Simulation summary

Compound	Space group	Method	Remark	Result
TiAl	P-6m2	SG4	-	conventional cell volume 32.51 Å³; number of formula units Z 1
tetragonal potassium iridium germanide KIr2Ge2	P4/mmm, No. 123	r²SCAN	-	conventional cell volume (10 atoms) 202.5 Å³
tetragonal Sm2MgPt2 intermetallic	P4/mbm, No. 127	r²SCAN	-	conventional cell volume 229.5 Å³; number of formula units Z 2
TbB2	P6/mmm	revPBE	-	conventional cell volume (Z = 1) 37.44 Å³
hexagonal O4SiSn	P6_3, No. 173	PET-OMat-S (machine-learned potential)	-	conventional cell volume 238.0 Å³; number of formula units Z 2; volume per atom 19.84 Å³
cubic TiRuRhAl intermetallic	F-43m, No. 216	MS1	-	conventional cell volume 221.5 Å³; number of atoms in the cell 16
orthorhombic BiISe	Pnma, No. 62	r2SCAN+D3	-	conventional cell volume 398.9 Å³; number of formula units Z 4; volume per atom 33.24 Å³
trigonal SSeZn2	P3m1, No. 156	SevenNet-0 (machine-learned potential)	-	conventional cell volume 262.8 Å³; number of formula units Z 3
cubic ordered Sc0.25In0.75N	P-43m, No. 215	mBEEF	-	conventional cell volume (8 atoms) 123.6 Å³
marcasite-type OsP2	Pnnm	BLYP	-	conventional cell volume 94.62 Å³; number of atoms in the cell 6; volume per atom 15.77 Å³
trigonal CSi	P3m1, No. 156	GFN1-xTB (tight binding)	doubtful: it relaxed to a cell whose proportions differ from the given one's by over 8%	conventional cell volume (6 atoms) 71.15 Å³
perovskite CdO3Sn	-	r²SCAN	-	conventional cell volume 242.4 Å³; number of atoms in the cell 20
orthorhombic hafnium tungsten silicide HfWSi	Pnma, No. 62	PET-OMat-S (machine-learned potential)	-	conventional cell volume 200.0 Å³; number of formula units Z 4
Sr2ZnSi3	Cm	r²SCAN	-	conventional cell volume (12 atoms) 270.7 Å³
tetragonal manganese iron phosphide MnFeP	P4/nmm, No. 129	PET-OMat-S (machine-learned potential)	-	conventional cell volume (Z = 2) 68.79 Å³
Sr2PBr	I41/amd	PET-OMAD-S (machine-learned potential)	-	conventional cell volume (16 atoms) 482.2 Å³
tetragonal NaAu4Zn2 intermetallic	I4/mmm, No. 139	r²SCAN	-	conventional cell volume 247.4 Å³; number of atoms in the cell 14; volume per atom 17.67 Å³
Ba3GeO5	P-43m	HSE	-	conventional cell volume 171.8 Å³; number of atoms in the cell 9
monoclinic strontium platinum telluride Sr3PtTe4	C2/m, No. 12	r2SCAN+rVV10	-	conventional cell volume (Z = 20) 5406 Å³; volume per atom 33.79 Å³
V4AlSn	P3m1	r²SCAN	-	conventional cell volume (Z = 1) 93.66 Å³; volume per atom 15.61 Å³
rhombohedral AlGaPSe	R-3m, No. 166	optB86b-vdW	-	conventional cell volume (hexagonal axes) 547.2 Å³; number of formula units Z 6
orthorhombic barium zinc bismuth antimonide Ba2ZnBiSb	Ima2, No. 46	GGA-PBE	-	conventional cell volume 755.9 Å³; number of atoms in the cell 20
orthorhombic LiAu5 intermetallic	Cmmm, No. 65	r²SCAN	-	conventional cell volume (12 atoms) 201.1 Å³
wurtzite-derived Mg2N3Sb	Cmc2_1, No. 36	GGA-PBEsol	-	conventional cell volume (Z = 4) 324.8 Å³
triclinic ordered InI0.5Br0.5	P-1, No. 2	rVV10	-	conventional cell volume (8 atoms) 325.4 Å³
rhombohedral titanium platinum nitride Ti3PtN	R-3c, No. 167	r²SCAN	-	conventional cell volume (hexagonal axes, 30 atoms) 408.6 Å³
chalcopyrite CuInTe2	-	PET-MAD-S 1.6 (machine-learned potential)	-	conventional cell volume (Z = 4) 484.5 Å³
ZrNb	Pm-3m	mBEEF	-	conventional cell volume 39.51 Å³; number of atoms in the cell 2
tetragonal ordered Hf0.5Ti0.5O2	I-4m2, No. 119	LDA	-	conventional cell volume 147.6 Å³; number of atoms in the cell 12
triclinic silver cobalt rhenium telluride Ag4Co3ReTe16	P-1, No. 2	r2SCAN+rVV10	-	conventional cell volume (24 atoms) 587.8 Å³
monoclinic tin silicide SnSi5	C2/m, No. 12	r²SCAN	-	conventional cell volume (24 atoms) 535.2 Å³
Na3Ga	P4/mmm	PET-OMat-S (machine-learned potential)	doubtful: it relaxed to a cell whose proportions differ from the given one's by over 8%	conventional cell volume 115.5 Å³; number of atoms in the cell 4; volume per atom 28.88 Å³